Simulation summary

Ca2Au2Bi in Cmmm; r2SCAN+rVV10; nearest neighbours (Au–Au): 2.75 Å; nearest neighbours (Au–Bi): 3.00 Å; nearest neighbours (Ca–Au): 3.11 Å